Calculated properties

Mg1 Pd9 Te2 in P4/mmm was studied in DFT-r2SCAN, where its magnesium electric field gradient (V_zz) equals 0.20 ×10²¹ V/m², its quadrupole asymmetry parameter for magnesium equals 0.00, its absolute value of the nuclear quadrupole coupling constant of magnesium equals 0.976 MHz, its maximum magnesium nuclear quadrupole resonance (NQR) frequency equals 0.293 MHz, its tellurium electric field gradient (V_zz) equals 6.74 ×10²¹ V/m² and its quadrupole asymmetry parameter for tellurium equals 0.00.

Within r2SCAN+U, strontium copper tetrasilicate in P4/ncc is found to have a strontium electric field gradient (V_zz) of -0.43 ×10²¹ V/m², a quadrupole asymmetry parameter for strontium of 0.00, an absolute value of the nuclear quadrupole coupling constant of strontium of 3.19 MHz, a maximum strontium nuclear quadrupole resonance (NQR) frequency of 0.531 MHz, a copper electric field gradient (V_zz) of -8.05 ×10²¹ V/m² and a quadrupole asymmetry parameter for copper of 0.00.

Within r2SCAN+rVV10, K2CeYSe4 in P2/m is found to have an yttrium electric field gradient (V_zz) of 1.43 ×10²¹ V/m² and a quadrupole asymmetry parameter for yttrium of 0.04.

ordered LaTe₀.₇₅S₀.₂₅ in R-3m was studied in r2SCAN+rVV10, where its sulfur electric field gradient (V_zz) equals -0.57 ×10²¹ V/m², its quadrupole asymmetry parameter for sulfur equals 0.00, its absolute value of the nuclear quadrupole coupling constant of sulfur equals 0.955 MHz and its maximum sulfur nuclear quadrupole resonance (NQR) frequency equals 0.478 MHz.